formula & space group & method & result \\
\hline
GeW$_6$O$_{18}$ & Amm2, No. 38 & r2SCAN+U & energy above hull 48 meV/atom; states at Fermi level 0.05 per eV per atom; unenhanced Sommerfeld coefficient 3.0 mJ/(mol K²); density 6.66 g/cm³; states at Fermi level with spin-orbit coupling 0.06 per eV per atom \\
Y$_2$Ni$_3$AgSi$_4$ & P$\bar{4}$m2, No. 115 & DFT-r2SCAN & energy above hull 59 meV/atom; cohesive energy 5.10 eV/atom; states at Fermi level 0.37 per eV per atom; unenhanced Sommerfeld coefficient 8.8 mJ/(mol K²); density 6.15 g/cm³ \\
CrFe$_3$Ir$_4$ & I4/mmm, No. 139 & DFT-r2SCAN & energy above hull 32 meV/atom; cohesive energy 5.93 eV/atom; states at Fermi level 0.59 per eV per atom; unenhanced Sommerfeld coefficient 11.20 mJ/(mol K²); density 15.38 g/cm³; formation energy with spin-orbit coupling -0.180 eV/atom \\
Ca$_2$IrGa$_7$ & P$\bar{4}$m2, No. 115 & DFT-r2SCAN & energy above hull 94 meV/atom; cohesive energy 3.58 eV/atom; states at Fermi level 0.35 per eV per atom; unenhanced Sommerfeld coefficient 8.3 mJ/(mol K²); density 6.69 g/cm³; formation energy with spin-orbit coupling -0.457 eV/atom \\
NdMnB4 & Pbam & DFT-r2SCAN & energy above hull 36 meV/atom; states at Fermi level 0.26 per eV per atom; unenhanced Sommerfeld coefficient 3.60 mJ/(mol K²); density 6.40 g/cm³; net moment without 4f moments 0.00 μB per formula unit \\
FeNi2P & Pnma & DFT-r2SCAN & energy above hull 55 meV/atom; cohesive energy 4.68 eV/atom; states at Fermi level 0.41 per eV per atom; unenhanced Sommerfeld coefficient 3.88 mJ/(mol K²); density 7.51 g/cm³ \\
BaPd$_3$Cu$_2$ & P6/mmm, No. 191 & DFT-r2SCAN & energy above hull 0.0 meV/atom; cohesive energy 4.07 eV/atom; states at Fermi level 0.31 per eV per atom; unenhanced Sommerfeld coefficient 4.38 mJ/(mol K²); density 8.91 g/cm³ \\
TiNb$_2$In & P4/mmm, No. 123 & DFT-r2SCAN & energy above hull 27 meV/atom; cohesive energy 5.10 eV/atom; states at Fermi level 1.06 per eV per atom; unenhanced Sommerfeld coefficient 10.04 mJ/(mol K²); density 7.89 g/cm³ \\